Computed values

hexagonal diamond Si [P6_3/mmc, No. 194], +3% (0001) biaxial strain by DFT (PBE) => strain energy per atom 23.76 meV per atom, direction-averaged in-plane stress σ_ip (positive for tension) 5.896 GPa